BaAl2Ti2O8(001) (space group C2/c) by r²SCAN -> surface IP 6.2 eV
Y2ScAlN4 (space group Pmmm) by PBEsol -> S-wave velocity of the polycrystalline material 5.007 km/s, Debye temperature derived from elastic moduli 713.3 K
tetragonal barium molybdate (101) on hexagonal molybdenum diselenide (0001), fit 2 by r²SCAN+rVV10 -> work of separation 0.289 J/m2, shortest interatomic distance across the interface 3.12 angstrom, interface dipole -0.285 eV
CsPOS2 (space group Pnna) by r²SCAN+rVV10 -> ΔHf -1.4 eV/atom
calcium thiogallate (space group Fddd), native S interstitial by r²SCAN with HSE06 band edges -> 0–0 transition energy for electron capture starting from charge state +2 2.94 eV, lattice relaxation energy for electron capture by the +2 charge state 1.42 eV, peak emission energy Eem for electron capture at charge +2 (if radiative) 1.52 eV, photoluminescence linewidth at 300 K for recombination of a conduction-band electron with the defect in charge state +2 0.66 eV
MgO4 (space group P2/m) by LDA (remark: doubtful: it relaxed to a cell whose proportions differ from the given one's by over 8%) -> V/N 10 Å3/atom
Y2Hf2O5Se2 (space group I4/mmm), Zr-on-Y substitution by r²SCAN with HSE06 band edges -> spectral width of the emission at T = 300 K (h⁺ capture, initial q = 0) 0.49 eV
YFeSn3 (space group Amm2) by r²SCAN -> Weiss constant θ -579 K
2H-MoS2 (space group P63/mmc), C on S's site next to Ti on Mo's site by r²SCAN -> (0/-) defect level above the top of the valence band 0.10 eV, (-/2-) defect level above the top of the valence band 0.56 eV
Y4Ga12Ge (space group Im-3m) by r²SCAN -> reflectance at a wavelength of 450 nm 68 %, reflectance at a wavelength of 550 nm 71 %, reflectance at a wavelength of 633 nm 72 %, reflectance at a wavelength of 650 nm 72 %
HfS (space group P4/nmm) by r²SCAN -> G-modulus 76 GPa, Young's modulus E 191 GPa
InSn2GeTe4 (space group P2/m) by r²SCAN+rVV10 -> plasma frequency 3.42 eV, r.m.s. Fermi speed 5.97 ×10⁵ m/s, ρλ 27.0 ×10⁻¹⁶ Ω m², smallest principal plasma frequency 3.32 eV, largest principal plasma frequency 3.52 eV, product of resistivity and electron mean free path along the most favourable axis 26.0 ×10⁻¹⁶ Ω m²
As3Se2 (space group R-3m) by r²SCAN -> superconducting pairing gap 0.11 meV, London penetration length 78 nm, SC coherence length (ξ) 620 nm, electronic specific heat coefficient γ including electron-phonon enhancement 6.7 mJ/(K² mol of formula units), sum of the spin-up and spin-down DOS at the Fermi energy 0.38 per eV per atom, ħω_p 3.1 eV
amorphous Al83Lu12Si5 oxide by r²SCAN+rVV10 (remark: a learned potential made the glass) -> specific heat capacity in the harmonic approximation at 100 K 0.189 kJ/(kg K), specific heat capacity in the harmonic approximation at 150 K 0.317 kJ/(kg K), specific heat capacity in the harmonic approximation at 200 K 0.430 kJ/(kg K), specific heat capacity in the harmonic approximation at 250 K 0.523 kJ/(kg K), specific heat capacity in the harmonic approximation at 300 K 0.597 kJ/(kg K), specific heat capacity in the harmonic approximation at 400 K 0.699 kJ/(kg K)
TaAl7 (space group Fm-3m) by r²SCAN -> tantalum 5d density of states at the Fermi energy per eV per tantalum atom 1.38, aluminum 3p density of states at the Fermi energy per eV per aluminum atom 0.27
BiSiTe3 (space group R-3), holes by r²SCAN + SOC (remark: The undoped crystal's own electrons and holes change the coefficient by 10 μV/K or more up to 10¹⁹ per cm³ at 600 K and up to 10¹⁹ at 900 K, and the second set's often at heavier doping and lower temperature too. Those values, of which some even have their sign reversed, hang on the gap, and on giving electrons and holes the same relaxation time. r2SCAN usually makes a gap too narrow. HSE06 gives these bands a gap of 0.39 eV) -> largest ratio of power factor to scattering time at 300 K 5.4 ×10¹⁰ W/(m K² s), largest ratio of power factor to scattering time at 600 K 17 ×10¹⁰ W/(m K² s), largest ratio of power factor to scattering time at 900 K 27 ×10¹⁰ W/(m K² s)